1. ZrS2 (No. 186): SCAN+rVV10 volume of the conventional unit cell (6 atoms) 139.3 Å³
2. BaFeCoP2 (No. 119): r2SCAN conventional cell volume (10 atoms) 176.2 Å³
3. Rb2O (No. 189): r2SCAN cell volume 211.2 Å³, number of atoms in the cell 9
4. CsBr3 (No. 62): PBEsol cell volume V (16 atoms) 615.7 Å³, volume per atom 38.48 Å³
5. SmCoSn (No. 129): PBEsol unit-cell volume 132.1 Å³, number of atoms in the cell 6, volume per atom 22.02 Å³
6. Al2SnO5 (No. 63): r2SCAN0 cell volume (Z = 4) 342.7 Å³
7. α-CoI2 (P-3m1): r2SCAN+rVV10 cell volume (Z = 1) 91.77 Å³, volume per atom 30.59 Å³
8. Ta5Mo4 (I4/mmm): r2SCAN unit-cell volume (Z = 2) 302.9 Å³, volume per atom 16.83 Å³
9. K2LiBi (No. 63): HISS volume of the unit cell 601.7 Å³, number of atoms in the cell 16
10. Rh2GeAs (Pmn21): r2SCAN cell volume V (Z = 2) 122.6 Å³
11. Hf4ZrTiN4 (No. 10): HSE12+SOC unit cell volume 134.3 Å³, number of atoms in the cell 10
12. AsS2 (No. 12): r2SCAN+D3(BJ) unit-cell volume 247.2 Å³, number of atoms in the cell 12, volume per atom 20.60 Å³